First-principles data

compound  symmetry  method  result
AsISe2Sr4  P2/m  r²SCAN+rVV10  energy above the convex hull 59 meV atom⁻¹; atomisation energy per atom 4.20 eV atom⁻¹; ρ 4.54 g/cm^3; ΔEf with SOC -1.984 eV atom⁻¹
GaSbTe3  P2_1/m  rVV10  incompressibility 23 GPa
AgMn3Cl8 (silver manganese chloride)  C2/m  r²SCAN+U+rVV10  monolayer thickness between outermost atomic centers 2.85 Å; monolayer strain on release from the crystal -0.2 %; interlayer spacing in the crystal 5.77 Å; minimum interlayer atom–atom distance 3.60 Å
Mg-Hf compound MgHf5  P-62m  DFT-r2SCAN  elastic modulus c11 177 GPa; elastic modulus c12 56.2 GPa; elastic modulus c13 57.7 GPa; elastic modulus c33 188 GPa; elastic modulus c44 56.7 GPa